Task: estimate the HSE06 result for C5H4NO3PSn (No. 14).
Answer: calculated energy band gap 3.89 eV